Computed values

[r2SCAN] F2Rb (I4/mmm, #139): unit cell volume = 112.2 Å³, number of formula units Z = 2, volume per atom = 18.70 Å³
[PBE] K4ClF3 (Pm-3m): volume of the conventional unit cell = 191.6 Å³, number of formula units Z = 1
[PBEsol] AlGaK4Li2P4 (I222, #23): unit cell volume = 542.3 Å³, number of formula units Z = 2
[r2SCAN+U+rVV10] orthorhombic LaFeO3 (Pnma): cell volume (Z = 4) = 242.0 Å³
[PBEsol] Cr2Pd2Ag3Au (Fmmm): cell volume V (Z = 4) = 498.3 Å³
[r2SCAN+D3(BJ)] InTe2 (P-3m1): volume of the conventional unit cell = 89.32 Å³, number of formula units Z = 1, volume per atom = 29.77 Å³
[PET-MAD-S 1.6 (machine-learned potential)] Hf5S3Zr (R3, #146): volume of the unit cell (hexagonal axes, 27 atoms) = 525.9 Å³
[PBEsol] AgTeTl (Cmcm, #63): cell volume V = 318.9 Å³, number of atoms in the cell = 12
[PBE] As2O7Si (P63/m, #176): cell volume (20 atoms) = 268.9 Å³, volume per atom = 13.44 Å³
[r2SCAN] AgScSe4Sn2 (P1, #1): cell volume = 595.7 Å³, number of atoms in the cell = 24
[PBE] Mn2NaO6Sc (I-42m, #121) (remark: not the ground state): cell volume = 199.9 Å³, number of atoms in the cell = 20
[PET-MAD-S 1.6 (machine-learned potential)] CuPt-ordered GaInSb2 (R3m, #160): cell volume V (hexagonal axes) = 384.1 Å³, number of formula units Z = 3
[r2SCAN+rVV10] Ag3Cl8Mg (C2/m, #12): cell volume = 559.7 Å³, number of formula units Z = 2, volume per atom = 23.32 Å³
[r2SCAN] SiTa2Zr (Cmcm, #63): cell volume V (16 atoms) = 290.2 Å³
[r2SCAN] Bi2La2O2TiZn (P-4m2, #115): unit cell volume (8 atoms) = 179.0 Å³
[LDA] Au2MoTa (Cmmm, #65): cell volume (8 atoms) = 128.1 Å³
[r2SCAN+rVV10] Cu2HgSnTe4 (Pnma): volume of the conventional unit cell = 952.6 Å³, number of formula units Z = 4, volume per atom = 29.77 Å³
[r2SCAN] Mg3N6Ti2V (P-1, #2): cell volume V = 232.1 Å³, number of formula units Z = 2
[PET-MAD-S 1.6 (machine-learned potential)] pyrochlore Y2Ge2O7 (Fd-3m): unit cell volume (Z = 8) = 975.3 Å³, volume per atom = 11.08 Å³
[PET-OMat-S (machine-learned potential)] ordered NaCl0.8Br0.2 (R-3m, #166): unit cell volume (hexagonal axes, 30 atoms) = 719.1 Å³
[PBE] Ag (Fm-3m): conventional cell volume (4 atoms) = 71.21 Å³
[MS2] CuRbS3Zr (Cmcm, #63): volume of the conventional unit cell = 540.0 Å³, number of atoms in the cell = 24
[MACE-MPA-0 (machine-learned potential)] La4Y4SnGe3N2 (Amm2): unit-cell volume = 719.8 Å³, number of atoms in the cell = 28
[PBEsol] BMg3N3 (P4/mmm, #123): unit cell volume (Z = 1) = 74.51 Å³, volume per atom = 10.64 Å³
[r2SCAN] Al3Hf4Mo (P4/mmm, #123): cell volume V = 148.2 Å³, number of atoms in the cell = 8
[r2SCAN] GePRu2Y (I4mm, #107): cell volume = 165.5 Å³, number of atoms in the cell = 10, volume per atom = 16.55 Å³
[r2SCAN] N2Ti5 (C2/c, #15): unit-cell volume (28 atoms) = 367.6 Å³
[r2SCAN] CuPd23Sb12Te12 (R3, #146): unit cell volume (hexagonal axes, 144 atoms) = 3056 Å³, volume per atom = 21.22 Å³
[r2SCAN] As4BaCaMg4 (Cmme, #67): volume of the conventional unit cell = 984.6 Å³, number of formula units Z = 4
[LDA] Ba2PdCuP2 (Amm2): cell volume V (Z = 2) = 271.4 Å³
[r2SCANh] H4K2Mg (I4/mmm, #139): unit-cell volume = 217.6 Å³, number of formula units Z = 2, volume per atom = 15.54 Å³
[SevenNet-0 (machine-learned potential)] H3LiNi (R-3m, #166): cell volume (hexagonal axes) = 107.6 Å³, number of formula units Z = 3, volume per atom = 7.170 Å³